{"formula": "glassy Ge₂₀Sb₁₄Se₆₆", "xc": "r²SCAN+rVV10", "remark": "a learned potential made the glass; this method failed its lab check; its conductivities tend to be low", "thermal conductivity (Allen-Feldman, 300 K) [W/(m·K)]": 0.142, "thermal diffusivity κ/(ρc) at 300 K [mm²/s]": 0.111}
{"formula": "Gd₄Al₄O₁₁", "sg": "Pm", "xc": "r²SCAN", "net spin moment [μ_B/atom]": 0.00}
{"formula": "Sc₃Mg₃IrGe₂", "sg": "P6̄2m", "case": "193Ir Mössbauer spectrum", "xc": "r²SCAN", "Ir isomer shift relative to Ir metal [mm/s]": 1.43}
{"formula": "CoPt2Al2", "sg": "Imm2", "case": "on the lattice of CoAg2Al2", "xc": "mBEEF", "computed electronic band gap [eV]": 0.00}
{"formula": "Sr4SnRuO8", "sg": "P4/mmm", "xc": "r²SCAN", "μ_0M_s [T]": 0.12, "spin polarization P at the Fermi energy [%]": -94}
{"formula": "Cr2Al", "sg": "P-3m1", "xc": "r²SCAN", "σ_abs/V for a small spherical nanoparticle in water at λ = 400–700 nm [μm²/μm³]": 9.7, "σ_abs/V for a small spherical nanoparticle in water at λ = 700–1350 nm [μm²/μm³]": 2.8}
{"formula": "La₃YO₆", "sg": "Ia3̄", "xc": "r²SCAN", "mean αL (100 K) [10⁻⁶/K]": 3.1, "mean αL (200 K) [10⁻⁶/K]": 6.3, "mean αL (300 K) [10⁻⁶/K]": 7.5, "mean αL (400 K) [10⁻⁶/K]": 8.0, "mean αL (500 K) [10⁻⁶/K]": 8.3, "mean αL (700 K) [10⁻⁶/K]": 8.6}
{"formula": "MoMnP", "sg": "Pnma", "case": "double counting: fixed, bands: r2scan, kelvin: 600", "xc": "r²SCAN+DMFT at 600 K with a fixed double counting", "magnetic-ion contribution to the states at the poorer edge of the DMFT gap (0 if there is no gap or a wide band sets it) [%]": 0.00}
{"formula": "Ca₂PdAu₃In₂", "sg": "P3m1", "xc": "r²SCAN", "formation energy per atom [eV per atom]": -0.69}
{"formula": "TiNb₅Ir₂(100) slab", "sg": "P4̄m2", "case": "top layer TiNbIr, then Nb and, on the other side, top layer Nb, then Nb₂Ir", "xc": "r²SCAN", "mean specific surface energy [J m⁻²]": 2.72, "mean tensile surface stress averaged over in-plane directions [N/m]": 3.1}
{"formula": "C₁₆H₁₀HgN₄O₂", "sg": "P1̄", "case": "at 4.5 GPa", "xc": "rVV10", "directionally averaged hole effective mass (harmonic mean) [m0]": 1.197}
{"formula": "Mg₅PdAg₄", "sg": "P4/mmm", "xc": "r²SCAN", "λe-ph": 0.24, "relative contribution of the three lowest phonon branches to λ [%]": 19, "superconducting transition temperature [K]": 0.00, "Tc (anisotropic) [K]": 0.00, "γ (with electron-phonon mass enhancement) [mJ/(K² mol of formula units)]": 8.6, "N_↑(EF) + N_↓(EF) [per eV per atom]": 0.29}